First-principles data

formula  space group  system  functional  remark  result
BN  Fmm2  +1.5% shear strain between [100] and [010]  TASK  -  hole mass (harmonic mean over directions) 0.915 m_e
Au₂Ca₂La  P4/mbm, no. 127  -  r2SCAN  -  states at the Fermi level 0.71 per eV per atom
ordered Sn₀.₂₅Ge₀.₂₅Si₀.₅  I-42d, no. 122  -  r2SCAN  -  refractive indices for light polarised (across c) 3.773; refractive indices for light polarised (along c) 3.755
YGaI  P-3m1  -  PBEsol with spin–orbit coupling  -  resistivity rise at 300 K 0.36 % per K; resistivity at 77 K 12 μΩ cm; resistivity of 8nm wire along best of three axes at 300 K 86 μΩ cm; current weighted mean free path at 300 K 8.6 nm; Drude lifetime at 300 K 24 fs; electronic thermal conductivity by Wiedemann Franz at 300 K 10 W/(m K)
Al₂BaSn₂Sr₂  Immm, no. 71  -  r2SCAN  -  resistivity rise at 300 K 0.36 % per K; resistivity at 77 K 14 μΩ cm; resistivity of 8nm wire along best of three axes at 300 K 68 μΩ cm; current weighted mean free path at 300 K 6.3 nm; Drude lifetime at 300 K 12 fs; electronic thermal conductivity by Wiedemann Franz at 300 K 9.0 W/(m K)
Mg₂O₃Zn  P-3m1, no. 164  evaluated at temperature T = 300 K  r2SCAN  -  cubic forces at classical thermal displacements percent of harmonic 15; four phonon percent of heat carrying phonons scattering 9; tunnelling percent of conductivity 4
SrBr₂·H₂O  Pnma, no. 62  electron carriers  HSE06 with spin–orbit coupling  -  Seebeck coefficient at 300 K (doping 1e+18 per cm³) -345 μV/K; Seebeck coefficient at 300 K (doping 1e+19 per cm³) -161 μV/K; Seebeck coefficient at 300 K (doping 1e+20 per cm³) -44 μV/K
MnNb₆W  I4/mmm, no. 139  -  r2SCAN  metallic, and in good metals electrons carry most of the heat  bulk over shear modulus 3.19; longitudinal sound speed 4.97 km/s; transverse sound speed 2.34 km/s; mean sound speed 2.63 km/s; Debye temperature 304 K; minimum lattice thermal conductivity 0.81 W/(m K)